Calculated properties

compound; symmetry; theory; result
NiSi2YZn; P4/nmm, no. 129; r2SCAN; "unit cell volume 157.3 Å³; number of formula units Z 2"
Na2ZrCl6 (sodium zirconium chloride); P212121, no. 19; r²SCAN+rVV10; "cell volume V 924.1 Å³; number of atoms in the cell 36"
alpha-Ga2O3; R-3c; r2SCAN; "unit cell volume (hexagonal axes) 289.2 Å³; number of atoms in the cell 30"
MoF3 (molybdenum(III) fluoride); R-3c, no. 167; CHGNet 0.3.0 (machine-learned potential); "unit cell volume (hexagonal axes, Z = 6) 394.0 Å³; volume per atom 16.42 Å³"
Br2SiY2; P-3m1, no. 164; r²SCAN+rVV10; "conventional cell volume 143.2 Å³; number of atoms in the cell 5"
Ba4CdSn2Zn; R-3m, no. 166; r2SCAN; "unit cell volume (hexagonal axes) 896.5 Å³; number of atoms in the cell 24"
AgLaS3Sr; Cmcm, no. 63; r²SCAN+rVV10; "unit-cell volume 589.2 Å³; number of atoms in the cell 24"
TaV4CN4; P3m1; PBE; "conventional cell volume (Z = 1) 92.74 Å³; volume per atom 9.274 Å³"